First-principles data

r²SCAN run on Lu₂ThS₄ in P2/m, No. 10 finished: theoretical band gap = 0.00 eV
rSCAN run on zinc-blende AlP in F-43m, at 8 GPa finished: theoretical band gap = 1.77 eV [experiment: AlP (zincblende, F-43m) at ambient pressure: band gap 2.45 eV (298 K, indirect)]